Sc$_{5}$ZnIn$_{3}$ (P6$_{3}$/mcm) | r²SCAN (remark: metallic, and in good metals electrons carry most of the heat) | K/G 1.48 | speed of longitudinal sound waves 5.11 km s⁻¹ | shear-wave speed c$_{s}$ 3.05 km s⁻¹ | average sound speed v$_{avg}$ 3.37 km s⁻¹ | Debye temp. 357 K | glass limit of κ$_{lat}$ 0.79 W/(m K)
Mg$_{2}$Pt$_{3}$O$_{8}$ (C2/m) | r²SCAN | K/G 2.59 | speed of longitudinal sound waves 4.99 km s⁻¹ | shear-wave speed c$_{s}$ 2.52 km s⁻¹ | average sound speed v$_{avg}$ 2.82 km s⁻¹ | Debye temp. 371 K | glass limit of κ$_{lat}$ 1.1 W/(m K)
Bi$_{2}$In$_{3}$S$_{7}$ (Cmc2$_{1}$) | r²SCAN+rVV10 (remark: metallic, and in good metals electrons carry most of the heat) | K/G 3.76 | speed of longitudinal sound waves 3.83 km s⁻¹ | shear-wave speed c$_{s}$ 1.70 km s⁻¹ | average sound speed v$_{avg}$ 1.91 km s⁻¹ | Debye temp. 196 K | glass limit of κ$_{lat}$ 0.48 W/(m K)
thiospinel copper thiochromite | r²SCAN (remark: metallic, and in good metals electrons carry most of the heat) | K/G 2.31 | speed of longitudinal sound waves 6.10 km s⁻¹ | shear-wave speed c$_{s}$ 3.20 km s⁻¹ | average sound speed v$_{avg}$ 3.58 km s⁻¹ | Debye temp. 414 K | glass limit of κ$_{lat}$ 1.1 W/(m K)
UAl$_{4}$ (uranium tetraaluminide) (Imma) | r²SCAN (remark: metallic, and in good metals electrons carry most of the heat) | K/G 1.39 | speed of longitudinal sound waves 5.31 km s⁻¹ | shear-wave speed c$_{s}$ 3.22 km s⁻¹ | average sound speed v$_{avg}$ 3.55 km s⁻¹ | Debye temp. 397 K | glass limit of κ$_{lat}$ 0.92 W/(m K)
CuCo$_{4}$AlSe$_{8}$ (F-43m) | r²SCAN | K/G 1.94 | speed of longitudinal sound waves 5.15 km s⁻¹ | shear-wave speed c$_{s}$ 2.85 km s⁻¹ | average sound speed v$_{avg}$ 3.17 km s⁻¹ | Debye temp. 359 K | glass limit of κ$_{lat}$ 0.87 W/(m K)
HfTaFe$_{2}$ (Fm-3m) | r²SCAN (remark: metallic, and in good metals electrons carry most of the heat) | K/G 2.48 | speed of longitudinal sound waves 4.65 km s⁻¹ | shear-wave speed c$_{s}$ 2.38 km s⁻¹ | average sound speed v$_{avg}$ 2.67 km s⁻¹ | Debye temp. 323 K | glass limit of κ$_{lat}$ 0.87 W/(m K)
Zr$_{4}$NbRu$_{5}$ (P4/mmm) | r²SCAN (remark: metallic, and in good metals electrons carry most of the heat) | K/G 2.49 | speed of longitudinal sound waves 5.74 km s⁻¹ | shear-wave speed c$_{s}$ 2.94 km s⁻¹ | average sound speed v$_{avg}$ 3.29 km s⁻¹ | Debye temp. 381 K | glass limit of κ$_{lat}$ 0.98 W/(m K)
Ni$_{5}$Ge (C2/m) | r²SCAN (remark: metallic, and in good metals electrons carry most of the heat) | K/G 2.57 | speed of longitudinal sound waves 5.86 km s⁻¹ | shear-wave speed c$_{s}$ 2.96 km s⁻¹ | average sound speed v$_{avg}$ 3.32 km s⁻¹ | Debye temp. 447 K | glass limit of κ$_{lat}$ 1.3 W/(m K)
PdPtZn$_{3}$Sn$_{2}$ (P6$_{3}$/mmc) | r²SCAN (remark: metallic, and in good metals electrons carry most of the heat) | K/G 2.91 | speed of longitudinal sound waves 4.15 km s⁻¹ | shear-wave speed c$_{s}$ 2.01 km s⁻¹ | average sound speed v$_{avg}$ 2.26 km s⁻¹ | Debye temp. 256 K | glass limit of κ$_{lat}$ 0.66 W/(m K)
Sr$_{2}$IrAl (R3m) | r²SCAN+rVV10 (remark: metallic, and in good metals electrons carry most of the heat) | K/G 3.13 | speed of longitudinal sound waves 2.97 km s⁻¹ | shear-wave speed c$_{s}$ 1.41 km s⁻¹ | average sound speed v$_{avg}$ 1.58 km s⁻¹ | Debye temp. 147 K | glass limit of κ$_{lat}$ 0.32 W/(m K)
ordered Mg$_{0.5}$Zn$_{2.5}$Ag$_{2}$ (P4/mmm) | r²SCAN (remark: metallic, and in good metals electrons carry most of the heat) | K/G 3.48 | speed of longitudinal sound waves 3.93 km s⁻¹ | shear-wave speed c$_{s}$ 1.79 km s⁻¹ | average sound speed v$_{avg}$ 2.02 km s⁻¹ | Debye temp. 239 K | glass limit of κ$_{lat}$ 0.66 W/(m K)